When rhombohedral Cs4P2Zn in R-3m, no. 166 (temperature: 300) is calculated with Boltzmann equation in r2SCAN, the r2SCAN direction-averaged lattice thermal conductivity κ_L at 300 K is 0.59 W m⁻¹ K⁻¹, the lattice thermal conductivity along the least conductive direction at 300 K (BTE, r2SCAN) is 0.53 W m⁻¹ K⁻¹, the max-to-min anisotropy ratio of the phonon thermal conductivity at 300 K from r²SCAN BTE calculations is 1.18, the mean ratio of phonon line width to phonon frequency at 300 K (DFT-BTE, r2SCAN) is 5.51 % and the wave-like tunneling fraction of the lattice thermal conductivity at 300 K from the Boltzmann transport equation with r2SCAN is 12.91 %.